Computed values

At the PET-OMat-S (machine-learned potential) level, Al2AsBi [P3m1] shows a conventional cell volume of 226.1 Å³ and a number of atoms in the cell of 8.

At the r²SCAN level, Hf2P2Se [P-3m1] shows a conventional cell volume (5 atoms) of 105.4 Å³.

At the HISS level, tetragonal CuHg2GaSe4 [I-4] shows a conventional cell volume of 399.9 Å³ and a number of atoms in the cell of 16.

According to r²SCAN, NiPo [P63/mmc] has a conventional cell volume (4 atoms) of 80.72 Å³.

At the MACE-MPA-0+D3(BJ) (machine-learned potential) level, rhombohedral Sn2La3BiPb2O12 [R3] shows a conventional cell volume (hexagonal axes) of 959.2 Å³ and a number of atoms in the cell of 60.

According to r²SCAN, TaMn3Pd12 [P4/mmm] has a conventional cell volume of 239.2 Å³, a number of atoms in the cell of 16 and a volume per atom of 14.95 Å³.

At the LDA level, rhombohedral In2S3 (diindium trisulfide) [R-3c] shows a conventional cell volume (hexagonal axes) of 644.3 Å³ and a number of atoms in the cell of 30.

At the WC level, monoclinic Cd7SeSTe5 [Cm] shows a conventional cell volume (Z = 2) of 878.1 Å³.